DFT results

## intermetallic TiV₃Rh₂Pt₂ in No. 69
r²SCAN+SOC results
remark: doubtful: it includes the strain energy of another functional's geometry
enthalpy of mixing ΔH_mix from the P4/mmm end members V₂RhPt and Ti₂RhPt: 18.71 meV per atom